Calculations on the (001) surface of PbHg2I6 [C2/m] with r2SCAN+rVV10 yield a surface semilocal ionisation energy of 6.35 eV and a surface semilocal electron affinity of 4.66 eV.
With r2SCAN+rVV10, we obtain for the W₄Mo₅Se₂₀S₁₀ (001) surface [No. 5] a surface semilocal ionisation energy of 5.59 eV and a surface semilocal electron affinity of 4.15 eV.